LiMoOsAl (#216) | HSE06 hybrid DFT | cell volume V: 217.2 Å³ | number of atoms in the cell: 16
Cs2NiPt3Ge4 (P1) | r2SCAN meta-GGA | cell volume V: 233.4 Å³ | number of formula units Z: 1